{"formula": "ReB4", "sg": "P63/mmc", "xc": "r2SCAN, Reuss's bound, as under hydrostatic pressure", "compression modulus [GPa]": 313}
{"formula": "dolomite-type SrSn(BO3)2", "xc": "r²SCAN", "compression modulus [GPa]": 118}